revTPSS predicts that Ga1 Ru3 Ti2 (P4/mmm, tetragonal) has an E_form of -0.7 eV/atom.
r2SCAN+rVV10 predicts that Cs2CdSnTe4 (I-42m) has an E_form of -0.8 eV/atom.